DFT results

Formula  Symmetry  Method  Result
ZnGa₈Al₅  #82  r2SCAN  Bader volume averaged over Zn sites 17.9 Å^3; Bader volume averaged over Ga sites 21.2 Å^3; Bader volume averaged over Al sites 13.4 Å^3
NiPd₂Sb₆  #162  r2SCAN  Bader volume averaged over Ni sites 15.3 Å^3; Bader volume averaged over Pd sites 19.5 Å^3; Bader volume averaged over Sb sites 25.7 Å^3
K5SnAs3  P21/c  r2SCAN+rVV10  Bader volume averaged over K sites 23.8 Å^3; Bader volume averaged over Sn sites 25.1 Å^3; Bader volume averaged over As sites 47.2 Å^3
AgInF₆  #148  r2SCAN  Bader volume averaged over Ag sites 12.3 Å^3; Bader volume averaged over In sites 11.2 Å^3; Bader volume averaged over F sites 14.6 Å^3
Y2IrPdAl4  Amm2  r2SCAN  Bader volume averaged over Y sites 16.0 Å^3; Bader volume averaged over Ir sites 37.5 Å^3; Bader volume averaged over Pd sites 31.6 Å^3; Bader volume averaged over Al sites 12.8 Å^3
Y₃RhPt₂Al₂Sn  #38  r2SCAN  Bader volume averaged over Y sites 14.8 Å^3; Bader volume averaged over Rh sites 29.0 Å^3; Bader volume averaged over Pt sites 30.5 Å^3; Bader volume averaged over Al sites 11.6 Å^3; Bader volume averaged over Sn sites 24.1 Å^3
CsKCd₂Cl₆  #63  r2SCAN+rVV10  Bader volume averaged over Cs sites 33.1 Å^3; Bader volume averaged over K sites 20.8 Å^3; Bader volume averaged over Cd sites 16.9 Å^3; Bader volume averaged over Cl sites 30.0 Å^3
3R-Ta₂CS₂  -  r2SCAN+rVV10  Bader volume averaged over Ta sites 11.3 Å^3; Bader volume averaged over C sites 11.8 Å^3; Bader volume averaged over S sites 22.6 Å^3
Ba3MnUS6  R-3c  r2SCAN+rVV10  Bader volume averaged over Ba sites 26.1 Å^3; Bader volume averaged over Mn sites 11.3 Å^3; Bader volume averaged over U sites 21.0 Å^3; Bader volume averaged over S sites 29.1 Å^3
Ca2Rh5ZnB2  P4/mbm  r2SCAN  Bader volume averaged over Ca sites 11.1 Å^3; Bader volume averaged over Rh sites 17.6 Å^3; Bader volume averaged over Zn sites 12.8 Å^3; Bader volume averaged over B sites 7.6 Å^3
Y₆GeSb₃Se₂  #12  r2SCAN+rVV10  Bader volume averaged over Y sites 16.4 Å^3; Bader volume averaged over Ge sites 36.1 Å^3; Bader volume averaged over Sb sites 40.4 Å^3; Bader volume averaged over Se sites 33.5 Å^3
Li₅Pd₆Sn  #65  r2SCAN  Bader volume averaged over Li sites 3.0 Å^3; Bader volume averaged over Pd sites 22.4 Å^3; Bader volume averaged over Sn sites 16.6 Å^3
La₂PdPtCu  #11  r2SCAN  Bader volume averaged over La sites 22.5 Å^3; Bader volume averaged over Pd sites 23.2 Å^3; Bader volume averaged over Pt sites 30.0 Å^3; Bader volume averaged over Cu sites 16.4 Å^3
Ba2ZnGa2  Immm  r2SCAN  Bader volume averaged over Ba sites 32.1 Å^3; Bader volume averaged over Zn sites 25.2 Å^3; Bader volume averaged over Ga sites 31.8 Å^3
LaIrPdSb₂  #129  r2SCAN  Bader volume averaged over La sites 22.7 Å^3; Bader volume averaged over Ir sites 24.1 Å^3; Bader volume averaged over Pd sites 21.1 Å^3; Bader volume averaged over Sb sites 22.1 Å^3
LiScP₂O₇  #4  r2SCAN  Bader volume averaged over Li sites 3.5 Å^3; Bader volume averaged over Sc sites 8.4 Å^3; Bader volume averaged over P sites 2.8 Å^3; Bader volume averaged over O sites 16.8 Å^3
IrV3Te8  C2/m  r2SCAN+rVV10  Bader volume averaged over Ir sites 19.4 Å^3; Bader volume averaged over V sites 11.2 Å^3; Bader volume averaged over Te sites 32.4 Å^3
Ti₂Rh  #63  r2SCAN  Bader volume averaged over Rh sites 21.9 Å^3
Mn₂FeGa  #225  r2SCAN  Bader volume averaged over Mn sites 12.2 Å^3; Bader volume averaged over Fe sites 13.5 Å^3; Bader volume averaged over Ga sites 15.0 Å^3
SrPd₇Sn₂P₂  #12  r2SCAN  Bader volume averaged over Sr sites 19.1 Å^3; Bader volume averaged over Pd sites 19.6 Å^3; Bader volume averaged over Sn sites 19.6 Å^3; Bader volume averaged over P sites 15.8 Å^3
baddeleyite-type HfO₂  -  r2SCAN  Bader volume averaged over Hf sites 9.8 Å^3; Bader volume averaged over O sites 12.4 Å^3
Ag₂MnSnCl₆  #148  r2SCAN+U+rVV10  Bader volume averaged over Ag sites 19.7 Å^3; Bader volume averaged over Mn sites 11.3 Å^3; Bader volume averaged over Sn sites 21.9 Å^3; Bader volume averaged over Cl sites 29.0 Å^3
ScZrAg6  C2/m  r2SCAN  Bader volume averaged over Sc sites 11.4 Å^3; Bader volume averaged over Zr sites 14.8 Å^3; Bader volume averaged over Ag sites 20.0 Å^3
Cs₃LuAs₂  #72  r2SCAN+rVV10  Bader volume averaged over Cs sites 41.6 Å^3; Bader volume averaged over Lu sites 17.9 Å^3; Bader volume averaged over As sites 49.5 Å^3
YIr₃B  #221  r2SCAN  Bader volume averaged over Y sites 12.6 Å^3; Bader volume averaged over Ir sites 18.6 Å^3; Bader volume averaged over B sites 5.8 Å^3
LaAg₂In₂  #139  r2SCAN  Bader volume averaged over La sites 25.1 Å^3; Bader volume averaged over Ag sites 24.5 Å^3; Bader volume averaged over In sites 24.0 Å^3
K₂Cu₃ZrF₁₂  #5  r2SCAN+U  Bader volume averaged over K sites 22.2 Å^3; Bader volume averaged over Cu sites 9.1 Å^3; Bader volume averaged over Zr sites 9.8 Å^3; Bader volume averaged over F sites 15.7 Å^3
Sc₂NiSn₆  #65  r2SCAN  Bader volume averaged over Sc sites 13.1 Å^3; Bader volume averaged over Ni sites 14.8 Å^3; Bader volume averaged over Sn sites 26.8 Å^3
BaP5  P21/m  r2SCAN+rVV10  Bader volume averaged over Ba sites 25.9 Å^3; Bader volume averaged over P sites 23.8 Å^3
CsH₃P₂O₇·H₂O  #2  r2SCAN  Bader volume averaged over Cs sites 36.6 Å^3; Bader volume averaged over H sites 1.6 Å^3; Bader volume averaged over P sites 2.9 Å^3; Bader volume averaged over O sites 17.8 Å^3
Ba2TiNbO6  Fm-3m  r2SCAN+U  Bader volume averaged over Ba sites 20.8 Å^3; Bader volume averaged over Ti sites 7.4 Å^3; Bader volume averaged over Nb sites 9.4 Å^3; Bader volume averaged over O sites 12.4 Å^3
SrNbF₇  #11  r2SCAN  Bader volume averaged over Sr sites 16.3 Å^3; Bader volume averaged over Nb sites 8.4 Å^3; Bader volume averaged over F sites 13.3 Å^3